First-principles data

At the vdW-DF-cx level, orthorhombic Y-123 (No. 47) shows a spin moment per Cu atom of 0.00 μ_B.
Measurements on Ca2CuO3 (Immm) find an ordered moment of 0.1 μB (for Cu, approximate value). At the r2SCAN level, orthorhombic dicalcium cuprate (No. 71) shows a spin moment per Cu atom of 0.48 μ_B.